First-principles data

ScTlLi<sub>2</sub>Cl<sub>6</sub> [R-3]; r2SCAN+rVV10; energy above hull: 26 meV/atom; cohesive energy: 3.86 eV/atom; density: 3.04 g/cm³; formation energy with spin-orbit coupling: -2.072 eV/atom